Computed values

Task: estimate the r2SCAN result for NiAs-type chromium monotelluride.
Answer: total magnetic moment per formula unit 3.94 μB

Task: estimate the r²SCAN+U result for Y$_{2}$MnFeO$_{6}$ (P2$_{1}$/c, monoclinic).
Answer: total magnetic moment 0.00 μB per formula unit

Q: What does r2SCAN give for lithium zinc phosphate (LiZnPO$_{4}$) (Pnma, orthorhombic)?
A: The magnetic moment is 0.00 μB per formula unit.

Task: estimate the r2SCAN result for YWN$_{3}$ (Iba2, orthorhombic).
Answer: net magnetic moment per formula unit 0.00 μB

Task: estimate the r²SCAN+U result for Mg$_{8}$Ni$_{5}$O$_{14}$ (P$\bar{1}$, triclinic).
Answer: total spin moment 0.00 μB per formula unit

Task: estimate the r²SCAN+rVV10 result for Zn2GaSbSe2 (P3m1).
Answer: magnetic moment 0.00 μB per formula unit

Q: What does PBEsol+SOC give for PuNiC$_{2}$ (Amm2, orthorhombic) (remark: other calculations of this phase find no net moment)?
A: The net magnetic moment is 4.76 μB per formula unit.

Task: estimate the HSEsol result for La2BeGeO6 (Fm-3m).
Answer: total magnetic moment 0.00 μB per formula unit

Task: estimate the r2SCAN result for V5Mo7P4 (C2).
Answer: magnetic moment 0.00 μB/formula unit

Q: What does r2SCAN give for Mg6Al2Si (P-62m)?
A: The magnetic moment is 0.00 μB/formula unit.

Q: What does r²SCAN+rVV10 give for NiB (Cmcm)?
A: The magnetic moment is 0.00 μB/formula unit.

Task: estimate the r2SCAN result for Tl-2212 (Tl-2212).
Answer: magnetic moment 0.00 μB per formula unit

Task: estimate the r2SCAN result for orthorhombic perovskite lanthanum manganite.
Answer: total spin moment 4.00 μB/formula unit

Task: estimate the r2SCAN result for Ti3Pd5In (P4/nmm).
Answer: magnetic moment 0.00 μB/formula unit

Q: What does rSCAN give for HfZrCr$_{4}$N$_{6}$ (P3m1, trigonal) (remark: another spin order may be lower)?
A: The net magnetic moment is 10.18 μB per formula unit.

Task: estimate the OFR2 result for Th$_{7}$Rh$_{3}$ (P6$_{3}$mc, hexagonal).
Answer: net moment 0.00 μB/formula unit